[r²SCAN+rVV10 shifted to the HSE06 gap] GdIrBr6 (No. 5): refractive index at 589 nm (nearly perpendicular to the ab plane) = 2.15, refractive index at 589 nm (at 5° from a) = 2.21, refractive index at 589 nm (along b) = 2.21